Simulation summary

formula & space group & functional & remark & energy of mixing from ZnTe and BeTe in the F-43m structure [meV/atom] \\
\hline
cubic BeZn$_{3}$Te$_{4}$ & No. 215 & r2SCAN+D4 & doubtful: it includes the strain energy of another functional's geometry & 12.22 \\